r2SCAN+rVV10 run on Cu2O (space group Pn-3m) finished: cell volume (Z = 2) = 75.66 Å³